Calculated properties

Hg₂SiTe₄ (I4̄) / r²SCAN+rVV10 / phonon cutoff frequency 373 cm^-1 / highest LO phonon frequency at Γ 373 cm^-1 / average phonon frequency 121 cm^-1 / Θ_D from the first moment of the phonon DOS 233 K / largest phonon band gap 175 cm^-1 / zero-point energy 22.6 meV atom⁻¹
Ge₂O₆Sn (C2/c) / r²SCAN shifted to the HSE06 gap / long-wavelength limit of the optical refractive index n_∞ 1.76 / high-frequency dielectric constant 3.09 / real part of the complex refractive index at 589 nm 1.78 / optical birefringence (λ → ∞) 0.023 / optical birefringence at 589 nm 0.024 / Abbe number 41
Sr2AgAu3 (Cm) / r2SCAN / CIE L* 78 / redness (a*) -6 / CIE 1976 b* coordinate 0.00 / C*_ab 6
Cu₅In₂Sr (Immm) / r2SCAN / optical absorption per unit volume of a small spherical particle in water between 400 and 700 nm 25 μm²/μm³ / optical absorption per unit volume of a small spherical particle in water between 700 and 1350 nm 2.8 μm²/μm³
RhSi₂Sr (P2₁/m) / r2SCAN / g(E_F) 0.35 per eV per atom
a-Ta₂O₅, Au_Ta, site-to-site average / HSE06 (remark: this method failed its lab check; a learned potential made the glass) / transition level ε(0/1-) measured from the VBM 2.08 eV / transition level ε(0/1-) measured down from the CBM 2.80 eV / transition level ε(1-/2-) measured from the VBM 1.57 eV / transition level ε(1-/2-) measured down from the CBM 3.31 eV / transition level ε(2-/3-) measured from the VBM 3.21 eV / transition level ε(2-/3-) measured down from the CBM 1.67 eV
Br₂Mo₂S (Cmcm) / r²SCAN+rVV10 / bulk modulus 34 GPa
Ta2TeSe3 (P-6m2) / r²SCAN+rVV10 / formation enthalpy -0.79 eV atom⁻¹
PtSSe₅Sn₂ (P3m1), under 4 GPa / optB88-vdW / V/N 22.7 Å^3/atom
Al on In2AsP(110) / r²SCAN with HSE06 band edges (remark: this method failed a lab check: a barrier's change between two contacts on one III–V crystal; this method failed a lab check: a barrier's change between two nitrides or other such compounds on Si or Ge) / E_c − E_F at the interface -0.12 eV / E_F − E_v at the interface 0.87 eV
Hg2CdO2(SeO4) (P-1) / r²SCAN shifted to the HSE06 gap / long-wavelength limit of the optical refractive index n_∞ 1.96 / high-frequency dielectric constant 3.82 / real part of the complex refractive index at 589 nm 2.00 / optical birefringence (λ → ∞) 0.175 / optical birefringence at 589 nm 0.192 / photon energy hν at the 1 per micron onset of direct absorption 3.62 eV
AlO₃V (P2₁/m) / HSE06 / calculated energy gap 3.51 eV